Zn2GeSiN4 (P2_1) by harmonic phonons in HSE06 (as a correction to r²SCAN's) → vibrational entropy at 298 K by HSE06 120.0 J/(mol K), harmonic heat capacity at 298 K by HSE06 132.0 J/(mol K), ratio of the lowest phonon gap's upper edge to its lower (1 if there is no gap) by HSE06 1.02, highest phonon at Γ without the LO shift by HSE06 912 cm⁻¹, most imaginary phonon (negative, or 0 if there is none) by HSE06 0 cm⁻¹, lowest optical phonon at Γ (negative if imaginary) by HSE06 141 cm⁻¹
PbNbO3 (Pm-3m) by PBEsol+DMFT → electronic heat capacity coefficient γ 5.865 mJ/(mol K²)
Rh2Cu3 (I4/mmm), pressurized to 4 GPa by PBEsol+DMFT → electronic heat capacity coefficient γ 27.770 mJ/(mol K²)
Cs2TlI4 (I4/mmm) by r²SCAN+rVV10 → energy above hull 49 meV/atom, cohesive energy 2.59 eV/atom, states at Fermi level 0.13 per eV per atom, unenhanced Sommerfeld coefficient 2.24 mJ/(mol K²), density 4.63 g/cm³, formation energy with spin-orbit coupling -1.184 eV/atom
CuCrRuO6 (P-31c) by DFT (r2SCAN) → energy above hull 133 meV/atom, cohesive energy 4.64 eV/atom, states at Fermi level 0.26 per eV per atom, unenhanced Sommerfeld coefficient 5.40 mJ/(mol K²), density 5.80 g/cm³
TaNbInC (P-6m2) by PBEsol+DMFT → electronic heat capacity coefficient γ 3.980 mJ/(mol K²)
YFe3Ni2 (P6/mmm) by PBEsol+DMFT → electronic heat capacity coefficient γ 69.78 mJ/(mol K²)
CoAl2 (Fm-3m) by PBEsol+DMFT → electronic heat capacity coefficient γ 5.622 mJ/(mol K²)
Mg2Co5B4 (Pbam) by PBEsol, quasi-harmonic to first order, at constant pressure, with the electrons' part, if any → heat capacity at constant pressure at 300 K by PBEsol 224 J/(mol K)
Pd3PtIn (P-1) by DFT (r2SCAN) → energy above hull 15 meV/atom, cohesive energy 4.47 eV/atom, states at Fermi level 0.48 per eV per atom, unenhanced Sommerfeld coefficient 5.70 mJ/(mol K²), density 13.21 g/cm³, formation energy with spin-orbit coupling -0.386 eV/atom
ZnCo3O7 (R-3) by r²SCAN+U → isochoric heat capacity (50 K) 16 J/(mol K), isochoric heat capacity (100 K) 55 J/(mol K), isochoric heat capacity (200 K) 135 J/(mol K), isochoric heat capacity (298 K) 189 J/(mol K), isochoric heat capacity (600 K) 248 J/(mol K), isochoric heat capacity (1000 K) 264 J/(mol K)
AgSnF6 (P-1) by harmonic phonons (r²SCAN+U, with PBEsol+U's Born charges) → ratio of the lowest phonon gap's upper edge to its lower (1 if there is no gap) by r2SCAN+U 1.06, zero-point energy by r2SCAN+U 48.7 meV per atom, vibrational entropy at 298 K by r2SCAN+U 221.6 J/(mol K), harmonic heat capacity at 298 K by r2SCAN+U 169.6 J/(mol K)
Rh2As (Fm-3m) by DFT (r2SCAN) → energy above hull 0.0 meV/atom, cohesive energy 5.11 eV/atom, states at Fermi level 0.34 per eV per atom, unenhanced Sommerfeld coefficient 2.40 mJ/(mol K²), density 10.11 g/cm³
La4CuZn (P4/mmm) by DFT (r2SCAN) → energy above hull 21 meV/atom, cohesive energy 3.67 eV/atom, states at Fermi level 0.90 per eV per atom, unenhanced Sommerfeld coefficient 12.72 mJ/(mol K²), density 6.41 g/cm³
Pt5TlSi (P4/mmm) by DFT (r2SCAN) → isochoric heat capacity (50 K) 80.5 J/(mol K), isochoric heat capacity (100 K) 128.8 J/(mol K), isochoric heat capacity (200 K) 158.2 J/(mol K), isochoric heat capacity (298 K) 166.6 J/(mol K), isochoric heat capacity (600 K) 172.2 J/(mol K), isochoric heat capacity (1000 K) 173.6 J/(mol K)
YbPt2B (P6222) by DFT (r2SCAN) → energy above hull 0.0 meV/atom, cohesive energy 5.88 eV/atom, states at Fermi level 1.35 per eV per atom, unenhanced Sommerfeld coefficient 12.72 mJ/(mol K²), density 14.84 g/cm³, formation energy with spin-orbit coupling -0.983 eV/atom
Ga0.5Ge0.3W0.2Ox glass by r²SCAN+rVV10 (remark: a learned potential made the glass) → vibrational entropy at 300 K 2.41 k_B per atom, zero-point energy 74.9 meV/atom
Y3O3S (R-3) by DFT (r2SCAN) → vibrational entropy (50 K) 7.7 J/(mol K), vibrational entropy (100 K) 35.7 J/(mol K), vibrational entropy (200 K) 100.8 J/(mol K), vibrational entropy (298 K) 154.7 J/(mol K), vibrational entropy (600 K) 265.3 J/(mol K), vibrational entropy (1000 K) 352.1 J/(mol K)
BaAu2Bi4 (P4_2/mnm) by r²SCAN+rVV10 → energy above hull 68 meV/atom, cohesive energy 3.20 eV/atom, states at Fermi level 0.47 per eV per atom, unenhanced Sommerfeld coefficient 7.70 mJ/(mol K²), density 11.03 g/cm³, formation energy with spin-orbit coupling -0.321 eV/atom
Hf2Zr3Ir3 (P6_3/mcm) by a learned potential, harmonic, at constant volume, on a structure that the potential relaxed and DFT didn't → harmonic heat capacity at 298 K by a learned potential 192.8 J/(mol K)
Mg2RuSn (P6_3/mmc) by DFT (r2SCAN) → energy above hull 32 meV/atom, cohesive energy 3.42 eV/atom, states at Fermi level 0.53 per eV per atom, unenhanced Sommerfeld coefficient 5.00 mJ/(mol K²), density 5.77 g/cm³, formation energy with spin-orbit coupling -0.178 eV/atom
HfNb2Ir (F-43m) by DFT (r2SCAN) → energy above hull 97 meV/atom, cohesive energy 7.04 eV/atom, states at Fermi level 0.78 per eV per atom, unenhanced Sommerfeld coefficient 7.36 mJ/(mol K²), density 13.35 g/cm³, formation energy with spin-orbit coupling -0.465 eV/atom
LiSrMnBr6 (P312) by r²SCAN+U+rVV10 → energy above hull 95 meV/atom, states at Fermi level 0.63 per eV per atom, unenhanced Sommerfeld coefficient 13.32 mJ/(mol K²), density 4.03 g/cm³
V2MoTe6 (C2/m), sheet, 1 layer by PBEsol+DMFT → electronic heat capacity coefficient γ 7.137 mJ/(mol K²)